DFT results

r2SCAN run on CaNi3B2 (P6/mmm, hexagonal) finished: intensity reflection coefficient at 450 nm = 54 %, intensity reflection coefficient at 550 nm = 61 %, intensity reflection coefficient at 633 nm = 60 %, intensity reflection coefficient at 650 nm = 60 %
r2SCAN+rVV10 run on BaCaIn4Bi2Sb2 (R-3m, rhombohedral) finished: magnetic moment = 0.00 μB per atom
r2SCAN+rVV10 run on Ba3Po2Se (P-3m1, trigonal) finished: number of 5p electrons per barium atom in filled states = 6.0, band center ε_5p − E_VBM of occupied Ba states = -12.82 eV, number of 6p electrons per polonium atom in filled states = 5.4, band center ε_6p − E_VBM of occupied Po states = -0.98 eV, number of 4p electrons per selenium atom in filled states = 5.5, band center ε_4p − E_VBM of occupied Se states = -1.60 eV
r2SCAN+rVV10 run on Rb3Ce3PaTe8 (R-3m, rhombohedral) finished: energy above hull (E_hull) = 17 meV/atom, cohesion energy = 4.35 eV atom⁻¹, mass density = 5.11 g/cm^3